Calculated properties

Compound; Symmetry; Functional; Result
K2PdP2; Cmcm; r2SCAN; "cell volume V 550.4 Å³; number of formula units Z 4"
orthorhombic CSi5; C222; r2SCAN; "volume of the conventional unit cell 392.2 Å³; number of formula units Z 4"
BaHf(BO3)2; R-3; r2SCAN; "conventional cell volume (hexagonal axes) 390.6 Å³; number of formula units Z 3; volume per atom 13.02 Å³"
orthorhombic TaCuFr2S4; Fddd; r²SCAN+rVV10; "unit cell volume 1984 Å³; number of formula units Z 8"
trigonal Mo2W2S3Se5; P3m1; GFN1-xTB (tight binding); "unit-cell volume 222.7 Å³; number of atoms in the cell 12"
Sc3O4; Fd-3m; r2SCAN; "unit cell volume 694.4 Å³; number of atoms in the cell 56"
cubic Be4TeSe3; P-43m; PBEsol; "cell volume 145.1 Å³; number of atoms in the cell 8; volume per atom 18.14 Å³"
tetragonal TlNbO3 (thallium metaniobate); P4mm; r2SCAN; "unit-cell volume 80.50 Å³; number of formula units Z 1"
K2Sc6Se3S6; P-31m; r2SCAN; "conventional cell volume 398.0 Å³; number of formula units Z 1"
trigonal Ir2Co; P-3m1; SevenNet-0 (machine-learned potential); "volume of the unit cell 40.02 Å³; number of atoms in the cell 3"
Ga2AlPAs2; Cm; PBEsol; "volume of the conventional unit cell 262.1 Å³; number of atoms in the cell 12"
orthorhombic In3Pt3Sr; Pmmn; r2SCAN; "cell volume V 303.8 Å³; number of formula units Z 2; volume per atom 21.70 Å³"
rhombohedral Hg3PbSe2Te2; R3m; PET-MAD-S 1.6 (machine-learned potential); volume of the unit cell (hexagonal axes, Z = 3) 662.3 Å³
AgB; R-3m; rev-vdW-DF2; unit cell volume (hexagonal axes, Z = 6) 148.6 Å³
RbMnO2; P-62c; r2SCAN; "unit-cell volume 519.1 Å³; number of formula units Z 6"
tetragonal Ti2YGe2; I4/mmm; HSE06; "volume of the conventional unit cell (10 atoms) 191.2 Å³; volume per atom 19.12 Å³"
tetragonal AuMnLaGe2; I-4m2; r2SCAN; unit-cell volume (10 atoms) 203.1 Å³
monoclinic IrCs2Te3O12; C2/m; r2SCAN; "cell volume 529.6 Å³; number of atoms in the cell 36"
Ba2Gd2Co4O11; Pmmm; r2SCAN; "volume of the unit cell 227.4 Å³; number of formula units Z 1; volume per atom 11.97 Å³"
trigonal Sn3PbGe2Te6; P3m1; r²SCAN+rVV10; "volume of the unit cell (12 atoms) 367.2 Å³; volume per atom 30.60 Å³"
monoclinic Zn2CuCoMgAs3; P2_1/m; r²SCAN+rVV10; "cell volume (16 atoms) 274.1 Å³; volume per atom 17.13 Å³"
triclinic C12H4I4Se2S4; P-1; vdW-DF2; volume of the unit cell (Z = 1) 516.3 Å³
tetragonal Rh2TiTa3; P4mm; MS-B86bl; "unit-cell volume 97.59 Å³; number of formula units Z 1"
Sr2InVS6; Pmm2; r2SCAN; "cell volume V 248.1 Å³; number of atoms in the cell 10; volume per atom 24.81 Å³"